With DFT (r2SCAN), we obtain for KCaBr3 (potassium calcium bromide) in R-3 a volume of the conventional unit cell (hexagonal axes, 30 atoms) of 1087 Å³ and a volume per atom of 36.22 Å³.
With B3LYP, we obtain for full-Heusler SnMnPd2 a volume of the unit cell of 278.4 Å³, a number of atoms in the cell of 16 and a volume per atom of 17.40 Å³.
With DFT (r2SCAN), we obtain for intermetallic LiY4Ni3 in I4/mmm a cell volume V (Z = 2) of 321.8 Å³.
Calculations on Ag4Sr2Ba2Sb3As in Cm with DFT (PBEsol) (remark: doubtful: it relaxed to a cell whose proportions differ from the given one's by over 8%) yield a unit cell volume (24 atoms) of 670.6 Å³ and a volume per atom of 27.94 Å³.